Computed values

## AgPO3 in P21/c
r²SCAN results
stiffness coefficient c11: 77.9 GPa
stiffness coefficient c12: 51.3 GPa
stiffness coefficient c13: 40.9 GPa
stiffness coefficient c22: 73.4 GPa
stiffness coefficient c23: 37.2 GPa
stiffness coefficient c33: 54.3 GPa

## C10H13NO6 in P1
r2SCAN+rVV10 results
stiffness coefficient c24: -1.6 GPa
stiffness coefficient c25: -0.2 GPa
stiffness coefficient c26: 11.5 GPa
stiffness coefficient c34: -2.5 GPa
stiffness coefficient c35: 2.3 GPa
stiffness coefficient c36: 1.5 GPa

## Sr3Se2S in Immm
r2SCAN+rVV10 results
stiffness coefficient c44: 24.1 GPa
stiffness coefficient c55: 49.6 GPa
stiffness coefficient c66: 24.3 GPa

## La3FeSb in Pm-3m
r2SCAN+rVV10 results
stiffness coefficient c11: 83.0 GPa
stiffness coefficient c12: 47.3 GPa
stiffness coefficient c44: 40.0 GPa

## La3B2N3 in P2/m
r²SCAN results
stiffness coefficient c11: 150 GPa
stiffness coefficient c12: 85.4 GPa
stiffness coefficient c13: 45.5 GPa
stiffness coefficient c22: 202 GPa
stiffness coefficient c23: 57.7 GPa
stiffness coefficient c33: 297 GPa

## PtSO4 in Ibam
r2SCAN+rVV10 results
stiffness coefficient c44: 10.6 GPa
stiffness coefficient c55: 103 GPa
stiffness coefficient c66: 9.9 GPa

## Pd3Bi2 in Ibam
r²SCAN results
remark: elastically unstable
stiffness coefficient c44: 10.6 GPa
stiffness coefficient c55: -1.2 GPa
stiffness coefficient c66: 36.2 GPa

## Ba5O4 in I4/m
r2SCAN+rVV10 results
stiffness coefficient c16: 2.4 GPa

## Na2Mg3(SO4)3(OH)2·4H2O in Cmc21
r²SCAN results
stiffness coefficient c11: 11.3 GPa
stiffness coefficient c12: 4.1 GPa
stiffness coefficient c13: 8.5 GPa
stiffness coefficient c22: 52.8 GPa
stiffness coefficient c23: 16.6 GPa
stiffness coefficient c33: 83.2 GPa

## SrCaAuSi3 in Fmmm
r²SCAN results
stiffness coefficient c11: 198 GPa
stiffness coefficient c12: 22.9 GPa
stiffness coefficient c13: 52.0 GPa
stiffness coefficient c22: 106 GPa
stiffness coefficient c23: 22.2 GPa
stiffness coefficient c33: 198 GPa

## Gd2Pd2Cd in P4/mbm
r²SCAN results
stiffness coefficient c11: 116 GPa
stiffness coefficient c12: 67.3 GPa
stiffness coefficient c13: 72.6 GPa
stiffness coefficient c33: 109 GPa
stiffness coefficient c44: 36.1 GPa
stiffness coefficient c66: 37.4 GPa

## CsKNi(CN)4 in C2/c
r²SCAN results
stiffness coefficient c46: -0.4 GPa

## ZnAl2SiO6 in C2/c
r²SCAN results
stiffness coefficient c11: 240 GPa
stiffness coefficient c12: 64.2 GPa
stiffness coefficient c13: 55.0 GPa
stiffness coefficient c22: 61.9 GPa
stiffness coefficient c23: 26.3 GPa
stiffness coefficient c33: 53.9 GPa

## TaCrAl in Amm2
r²SCAN results
stiffness coefficient c11: 360 GPa
stiffness coefficient c12: 81.7 GPa
stiffness coefficient c13: 91.8 GPa
stiffness coefficient c22: 322 GPa
stiffness coefficient c23: 97.7 GPa
stiffness coefficient c33: 327 GPa

## La3PtNTe in P21/m
r2SCAN+rVV10 results
stiffness coefficient c46: -0.3 GPa

## Sr3Au4In2 in C2/m
r²SCAN results
stiffness coefficient c11: 61.3 GPa
stiffness coefficient c12: 59.4 GPa
stiffness coefficient c13: 38.2 GPa
stiffness coefficient c22: 82.4 GPa
stiffness coefficient c23: 45.3 GPa
stiffness coefficient c33: 68.5 GPa

## Cu2CdSnTeSe3 in Cm
r2SCAN+rVV10 results
stiffness coefficient c46: -0.3 GPa

## VRh2Pt6 in C2/m
r²SCAN results
stiffness coefficient c46: -2.4 GPa

## C19H16N2O4 in P1
r2SCAN+rVV10 results
stiffness coefficient c24: 2.4 GPa
stiffness coefficient c25: -3.0 GPa
stiffness coefficient c26: 0.6 GPa
stiffness coefficient c34: -8.2 GPa
stiffness coefficient c35: 27.0 GPa
stiffness coefficient c36: -1.9 GPa

## V4O5F7 in P1
r2SCAN+U results
stiffness coefficient c45: 4.1 GPa
stiffness coefficient c46: 2.0 GPa
stiffness coefficient c56: -19.3 GPa

## FeTi4Te8 in C2/m
r2SCAN+rVV10 results
stiffness coefficient c11: 64.7 GPa
stiffness coefficient c12: 32.8 GPa
stiffness coefficient c13: 32.0 GPa
stiffness coefficient c22: 88.9 GPa
stiffness coefficient c23: 19.9 GPa
stiffness coefficient c33: 92.1 GPa

## La6SbAs3Se2 in C2/m
r2SCAN+rVV10 results
stiffness coefficient c11: 123 GPa
stiffness coefficient c12: 36.7 GPa
stiffness coefficient c13: 52.0 GPa
stiffness coefficient c22: 122 GPa
stiffness coefficient c23: 51.8 GPa
stiffness coefficient c33: 106 GPa

## Ca6AgIn in I4/mmm
r²SCAN results
stiffness coefficient c11: 43.3 GPa
stiffness coefficient c12: 12.5 GPa
stiffness coefficient c13: 19.1 GPa
stiffness coefficient c33: 30.7 GPa
stiffness coefficient c44: 20.1 GPa
stiffness coefficient c66: 14.7 GPa

## La6BiSb2Se3 in C2/m
r2SCAN+rVV10 results
stiffness coefficient c44: 68.2 GPa
stiffness coefficient c55: 27.7 GPa
stiffness coefficient c66: 24.9 GPa
stiffness coefficient c15: 20.4 GPa
stiffness coefficient c25: -10.7 GPa
stiffness coefficient c35: -8.1 GPa

## Bi2NiSbO8 in Cmmm
r2SCAN+U results
stiffness coefficient c11: 366 GPa
stiffness coefficient c12: 12.1 GPa
stiffness coefficient c13: 87.1 GPa
stiffness coefficient c22: 302 GPa
stiffness coefficient c23: 151 GPa
stiffness coefficient c33: 316 GPa

## PuC10O2N2H10Cl4 in P-1
r2SCAN+rVV10 results
stiffness coefficient c44: 11.3 GPa
stiffness coefficient c55: 9.2 GPa
stiffness coefficient c66: 12.5 GPa
stiffness coefficient c14: -0.9 GPa
stiffness coefficient c15: 6.5 GPa
stiffness coefficient c16: -0.7 GPa

## Li2(UO2)3(P2O7)2 in P-1
r²SCAN results
stiffness coefficient c11: 63.2 GPa
stiffness coefficient c12: 21.8 GPa
stiffness coefficient c13: 40.4 GPa
stiffness coefficient c22: 132 GPa
stiffness coefficient c23: 23.1 GPa
stiffness coefficient c33: 80.4 GPa

## MgV6O5F19 in P1
r2SCAN+U+rVV10 results
stiffness coefficient c44: 26.9 GPa
stiffness coefficient c55: 26.3 GPa
stiffness coefficient c66: 42.1 GPa
stiffness coefficient c14: 1.5 GPa
stiffness coefficient c15: 0.0 GPa
stiffness coefficient c16: -4.9 GPa

## Ca2Fe2N3 in C2/m
r²SCAN results
stiffness coefficient c11: 197 GPa
stiffness coefficient c12: 67.4 GPa
stiffness coefficient c13: 63.9 GPa
stiffness coefficient c22: 186 GPa
stiffness coefficient c23: 80.7 GPa
stiffness coefficient c33: 226 GPa

## Mn11Pd21 in P4/mmm
r²SCAN results
stiffness coefficient c11: 200 GPa
stiffness coefficient c12: 110 GPa
stiffness coefficient c13: 138 GPa
stiffness coefficient c33: 202 GPa
stiffness coefficient c44: 94.3 GPa
stiffness coefficient c66: 72.4 GPa

## Mg4P6N12Te in I-43m
r²SCAN results
stiffness coefficient c11: 226 GPa
stiffness coefficient c12: 117 GPa
stiffness coefficient c44: 92.3 GPa

## VPdPt6 in P4/mmm
r²SCAN results
stiffness coefficient c11: 346 GPa
stiffness coefficient c12: 212 GPa
stiffness coefficient c13: 201 GPa
stiffness coefficient c33: 349 GPa
stiffness coefficient c44: 105 GPa
stiffness coefficient c66: 129 GPa